Computed values

Formula	Space group	System	Theory	Result
hexagonal ScMoC₂	P6₃/mmc, No. 194	-	r²SCAN	density 6.18 g/cm³; cohesive energy 6.68 eV/atom; states at Fermi level 0.699 per eV per atom
antifluorite rubidium selenide	-	-2.25% equibiaxial strain in (001)	WC	energy relative to the unstrained cell 3.938 meV/atom; mean in-plane stress, positive in tension -0.679 GPa